Simulation summary

Cu3VPO8 (space group #2), configurationally random alloy; DFT (r2SCAN); mean nearest-neighbor V–O bond distance: 1.72 angstrom; mean nearest-neighbor P–O bond distance: 1.55 angstrom
Sc0.233Hf0.767N (space group #225), configurationally random alloy; DFT (r2SCAN); mean nearest-neighbor Sc–N bond distance: 2.26 angstrom; mean nearest-neighbor Hf–N bond distance: 2.26 angstrom